{"compound": "PdTeS", "space_group": "P21", "method": "r²SCAN+rVV10", "cell volume [Å³]": 140.6, "number of atoms in the cell": 6}